Simulation summary

NaAcPb2S4 (Cccm) | PET-OMat-S+D3(BJ) (machine-learned potential) | conventional cell volume: 829.5 Å³ | number of formula units Z: 4 | volume per atom: 25.92 Å³
MgS (R3m) | DFT (PBEsol) | unit cell volume (hexagonal axes, 48 atoms): 1082 Å³ | volume per atom: 22.53 Å³